{"compound": "SnScLa", "space_group": "No. 139", "method": "DFT (r2SCAN)", "ħω_p [eV]": 1.82, "RMS Fermi velocity [×10⁵ m/s]": 2.60, "resistivity–mean free path product (ρλ) [×10⁻¹⁶ Ω m²]": 41.5, "lowest free-carrier plasma energy [eV]": 1.30, "highest plasma frequency ω_p in any direction [eV]": 2.03, "resistivity–mean free path product along the best axis [×10⁻¹⁶ Ω m²]": 33.5}
{"compound": "β-MgCl2", "space_group": "P-3m1", "method": "r²SCAN+rVV10", "hole effective mass in the ab plane [m_0]": 5.2, "c-axis hole effective mass [m_0]": 0.65}
{"compound": "Sn₅Ru₃Sm₂", "space_group": "No. 217", "method": "DFT (r2SCAN)", "E_form [eV atom⁻¹]": -0.5}
{"compound": "Pb", "space_group": "Fm-3m", "method": "AM05", "C33 [GPa]": 54.0, "C44 [GPa]": 20.1, "C66 [GPa]": 20.1, "observed": "C44 = 14.7 GPa (fcc, single crystal, 298 K, adiabatic, approximate)"}